{"compound": "Mn2RhO6", "space_group": "P-31m", "method": "r2SCAN+U+rVV10", "volume per atom [Å³/atom]": 10.7}
{"compound": "Sc4Zr2Sn3C3", "space_group": "C2/c", "method": "r2SCAN meta-GGA", "Drude plasma energy ħΩ_p [eV]": 3.28, "rms Fermi velocity ⟨v_F²⟩^(1/2) [×10⁵ m/s]": 5.03, "product of electrical resistivity ρ and carrier mean free path λ [×10⁻¹⁶ Ω m²]": 25.8, "lowest plasma frequency ωp [eV]": 1.53, "maximum plasma energy ħω_p [eV]": 3.89, "resistivity scaling figure of merit ρλ for the best axis [×10⁻¹⁶ Ω m²]": 18.8}
{"compound": "K2NpSbO6", "space_group": "Fm-3m", "method": "r2SCAN meta-GGA", "net magnetization [Bohr magnetons per atom]": 0.20}
{"compound": "RbMn(CN)3", "space_group": "P21/c", "method": "r2SCAN meta-GGA", "slope of Eg versus pressure [meV/GPa]": -130, "calculated derivative of the band gap with respect to ln V [eV]": 3.49, "calculated change in the smallest direct energy gap per unit volumetric strain [eV]": 2.35, "d ln μ/d ln V of the magnetic moment μ": 0.22, "bulk modulus B [GPa]": 26.8}
{"compound": "Sr3Ni2Ga3", "space_group": "Cmcm", "method": "r2SCAN meta-GGA", "Drude plasma energy ħΩ_p [eV]": 2.98, "rms Fermi velocity ⟨v_F²⟩^(1/2) [×10⁵ m/s]": 4.04, "product of electrical resistivity ρ and carrier mean free path λ [×10⁻¹⁶ Ω m²]": 23.7, "lowest plasma frequency ωp [eV]": 1.56, "maximum plasma energy ħω_p [eV]": 4.45, "resistivity scaling figure of merit ρλ for the best axis [×10⁻¹⁶ Ω m²]": 10.7}
{"compound": "AgCrO3F", "space_group": "C2/m", "method": "r2SCAN meta-GGA", "valence band DOS mass [m_0]": 6.7, "effective density of states at the valence band edge at room temperature [cm^-3]": 4.3e+20, "splitting of the top two valence bands [eV]": 0.34}
{"compound": "BiInTeS2", "space_group": "P21/m", "system": "magnesium substituting for indium", "method": "r2SCAN+rVV10 with HSE06 band edges", "number of unpaired electrons (q = +1)": 0.00, "number of unpaired electrons (q = 0)": 1, "number of unpaired electrons (q = -1)": 0.00}
{"compound": "CaYNi2In4", "space_group": "Amm2", "method": "r2SCAN meta-GGA", "mean Ca Bader volume [Å3]": 14.1, "mean Y Bader volume [Å3]": 17.1, "mean Ni Bader volume [Å3]": 18.4, "mean In Bader volume [Å3]": 24.8}
{"compound": "Ba2MnTeO6", "space_group": "Fm-3m", "method": "PBEsol+DMFT", "remark": "not the ground state", "maximum dynamically screened moment of a d shell in the paramagnetic state [μB]": 4.788, "max. d-shell μ_inst [μB]": 4.811}
{"compound": "Sc2PdPt9", "space_group": "P4/mmm", "method": "r2SCAN meta-GGA", "DOS(EF) [per eV per atom]": 0.93}
{"compound": "Be5Al6O14", "space_group": "P21", "method": "r2SCAN meta-GGA", "ρ [g cm⁻³]": 3.48, "ΔE vs. competing phases [meV/atom]": 151, "atomization energy per atom [eV per atom]": 6.25}
{"compound": "CuCo4GaSe8", "space_group": "F-43m", "method": "r2SCAN meta-GGA", "one-dimensional rms displacement of Cu atoms at 298 K [Å]": 0.097, "one-dimensional rms displacement of Co atoms at 298 K [Å]": 0.068, "one-dimensional rms displacement of Ga atoms at 298 K [Å]": 0.080, "one-dimensional rms displacement of Se atoms at 298 K [Å]": 0.072}
{"compound": "RbAcSnS3", "space_group": "P21/m", "method": "r2SCAN+rVV10", "hull distance [meV/atom]": 65, "atomization energy per atom [eV per atom]": 4.46, "ρ [g cm⁻³]": 4.34, "formation energy with SOC [eV per atom]": -1.560}
{"compound": "Ba2C2At", "space_group": "C2/c", "method": "r2SCAN+rVV10", "Vzz(At) [×10²¹ V/m²]": 9.81, "At-site field-gradient asymmetry parameter": 0.69}
{"compound": "Ta5Mo4Zn", "space_group": "P4/mmm", "method": "r2SCAN meta-GGA", "interband ε2 averaged over 800–2500 nm": 49}
{"compound": "Sr2US4", "space_group": "Pbam", "method": "r2SCAN+rVV10", "average electron effective mass [m_0]": 3.20}
{"compound": "Ge2Po2TeS", "space_group": "Pm", "system": "1 + 1 superlattice", "method": "r2SCAN+rVV10", "calculated electronic band gap [eV]": 0.00}
{"compound": "CaZnGeSe4", "space_group": "I-4", "method": "DFT (PBEsol)", "ΘD (elastic) [K]": 139.8}
{"compound": "C4H8O8V", "space_group": "Aea2", "method": "r2SCAN+U+rVV10", "mean V Bader volume [Å3]": 7.5, "mean H Bader volume [Å3]": 3.6, "mean C Bader volume [Å3]": 6.7, "mean O Bader volume [Å3]": 16.2}
{"compound": "Cu4Te3Se", "space_group": "Pmm2", "method": "r2SCAN meta-GGA", "calculated electronic band gap [eV]": 0.00}
{"compound": "Fe6Ge2Si", "space_group": "P-62m", "method": "r2SCAN+DMFT at 600 K with a fixed double counting, paramagnetic", "PM-state E_gap (DMFT) [eV]": 0.0, "largest equal-time local moment along one axis in DMFT [μB]": 2.26, "largest long-lived local moment along one axis in paramagnetic DMFT [μB]": 1.70}
{"compound": "YRhPt", "space_group": "Imma", "method": "r2SCAN meta-GGA", "Vzz(Y) [×10²¹ V/m²]": -0.23, "Vzz(Rh) [×10²¹ V/m²]": -6.90, "Rh-site field-gradient asymmetry parameter": 0.24}
{"compound": "YBi2O4Br", "space_group": "P4/mmm", "system": "electrons", "method": "HSE06 + SOC", "S (900 K, doping 1e+18 cm⁻³) [uV/K]": -487, "S (900 K, doping 1e+19 cm⁻³) [uV/K]": -292, "S (900 K, doping 1e+20 cm⁻³) [uV/K]": -122}
{"compound": "TaVPt2", "space_group": "P4/mmm", "method": "r2SCAN meta-GGA", "bulk resistivity times mean free path along the axis where the product is largest [×10⁻¹⁶ Ω m²]": 11.8}
{"compound": "MgCoMnO4", "space_group": "P2/m", "method": "HSE06 hybrid DFT", "calculated electronic band gap [eV]": 3.00}
{"compound": "MnRhTeO6", "space_group": "P-31c", "system": "at 300 K", "method": "r2SCAN+U", "remark": "metallic, and in good metals electrons carry most of the heat; the lattice part leaves out scattering by electrons, so may be too high", "lattice thermal conductivity [W m⁻¹ K⁻¹]": 10, "κ_lat without phonon-isotope scattering [W m⁻¹ K⁻¹]": 10, "lattice thermal conductivity including grain-boundary scattering (100 nm grains) [W m⁻¹ K⁻¹]": 6.6, "thermal diffusivity α (lattice only) [mm²/s]": 3.8, "volumetric heat capacity at constant volume [MJ/(m³ K)]": 2.73, "anharmonic phonon line width in % of frequency (heat-capacity-weighted average)": 1.2}
{"compound": "L21 Cu2MnSn", "method": "r2SCAN + SOC", "orbital magnetic moment of copper with spins along the a axis [μB]": 0.004, "orbital magnetic moment of manganese with spins along the a axis [μB]": 0.009}
{"compound": "NaPCO", "space_group": "R-3", "method": "HISS+SOC", "calculated lowest direct bandgap [eV]": 4.580}
{"compound": "ζ′-Au5Sn", "method": "r2SCAN meta-GGA", "G-modulus [GPa]": 14, "E-modulus [GPa]": 42, "measured": "Young's modulus 76 GPa (nanoindentation)"}
{"compound": "NaYTiO4", "space_group": "Pbcm", "system": "(100) surface, ending in Na over O", "method": "r2SCAN meta-GGA", "surface energy γ [J/m²]": 0.47}
{"compound": "spinel CoCr2O4", "method": "PBEsol+DMFT at 600 K", "spectral weight on magnetic ions normalised to the total at the poorer edge of the DMFT energy gap, assigned 0 if there is no gap or a broad band sets it [%]": 68}
{"compound": "CsRb2TlBr4", "space_group": "P2/m", "method": "r2SCAN+rVV10", "elastic constant C46 [GPa]": 7.6}